PBEsol gives Sn5Si4C (Imm2) a conventional cell volume of 474.6 Å³ and a number of formula units Z of 2.
r2SCAN predicts that NbVC (C2/m) has a conventional cell volume (12 atoms) of 151.4 Å³.